Computed values

When NaVSi₂O₆ (C2/c) is calculated with MS2, the unit cell volume is 426.4 Å³ and the number of formula units Z is 4.

When NiBr₂ (P3̄m1) is calculated with DFT-LDA, the unit cell volume is 64.31 Å³ and the number of atoms in the cell is 3.

We ran DFT (PBEsol) on CaPtBi (F4̄3m) and found that its unit cell volume is 301.1 Å³ and its number of formula units Z is 4.

We ran GFN1-xTB (tight binding) on Ti2Se5S (Pm) and found that its unit cell volume (8 atoms) is 143.9 Å³.

We ran r2SCAN meta-GGA on LuSc₂Te₃ (P6₃/mmc) and found that its unit cell volume (Z = 2) is 313.6 Å³.

When K₂GeAs₂ (Ibam) is calculated with r2SCAN meta-GGA, the unit cell volume is 617.8 Å³ and the number of formula units Z is 4.

We ran DFT (PBE) on Ba₃Ca₃GaBiO₂ (P4̄m2) and found that its unit cell volume is 276.3 Å³ and its number of formula units Z is 1.

When Hg₂SnGeAs₂P₂ (C2) is calculated with DFT (PBEsol), the unit cell volume is 401.3 Å³, the number of formula units Z is 2 and the volume per atom is 25.08 Å³.

We ran r2SCAN meta-GGA on monazite-type SrSeO₄ and found that its unit cell volume is 349.7 Å³, its number of atoms in the cell is 24 and its volume per atom is 14.57 Å³.

When Si₅C₂Ge₂Sn (R3m) is calculated with DFT (PBEsol), the unit cell volume (hexagonal axes) is 513.5 Å³ and the number of formula units Z is 3.

We ran r2SCAN meta-GGA on rock-salt InAs (Fm-3m) and found that its unit cell volume is 183.5 Å³ and its number of formula units Z is 4.

When NiPt₂Cu (P4/mmm) is calculated with r2SCAN meta-GGA, the unit cell volume is 53.20 Å³ and the number of formula units Z is 1.

We ran HSE06 hybrid DFT on Ta3Mo5 (P4/mmm) and found that its unit cell volume is 130.1 Å³, its number of atoms in the cell is 8 and its volume per atom is 16.26 Å³.

We ran DFT (PBEsol) on TiS (Cmcm) and found that its unit cell volume (Z = 4) is 114.1 Å³.

When ilmenite NiTiO₃ (R3̄) is calculated with DFT-LDA, the unit cell volume (hexagonal axes, Z = 6) is 282.6 Å³ and the volume per atom is 9.420 Å³.

When SrAg₂Sn₂ (I4/mmm) is calculated with r2SCAN+SOC, the unit cell volume is 256.4 Å³, the number of atoms in the cell is 10 and the volume per atom is 25.64 Å³.

When Zr3PtPdNiAl3 (P-62m) is calculated with r2SCAN meta-GGA, the unit cell volume is 307.6 Å³ and the number of formula units Z is 2.

We ran r2SCAN+U on La₃Co₂O₇ (Imm2) and found that its unit cell volume is 307.7 Å³ and its number of atoms in the cell is 24.

When CsHf2Zr4As3Te6 (C2/m) is calculated with r2SCAN meta-GGA, the unit cell volume (32 atoms) is 1036 Å³.

We ran BEEF-vdW on C₁₀H₆F₂N₄ (P1̄) and found that its unit cell volume is 491.5 Å³ and its number of atoms in the cell is 44.

We ran r2SCAN+D3(BJ)-ATM on In2GaN3 (Cm) and found that its unit cell volume (Z = 4) is 335.4 Å³.

We ran r2SCAN meta-GGA on Rb₅AuO₂Te (P4/mmm) and found that its unit cell volume is 305.4 Å³ and its number of atoms in the cell is 9.

When Li₂CuHfO₄ (I4̄m2) is calculated with r2SCAN meta-GGA, the unit cell volume is 155.5 Å³ and the number of formula units Z is 2.

When Ge₅Si₃ (P3m1) is calculated with GFN1-xTB (tight binding), the unit cell volume (8 atoms) is 187.4 Å³.